DFT results

| Formula | Symmetry | Functional | Lowest optical phonon at the zone centre (negative if imaginary) [cm⁻¹] | Mean electronic relative permittivity | Long-wavelength refractive index (mean over directions) | Birefringence (extraordinary less ordinary index) |
|---|---|---|---|---|---|---|
| TaPO5 | P4/nmm | r2SCAN+D3(BJ) | -42.93 | 3.735 | 1.933 | 0.060 |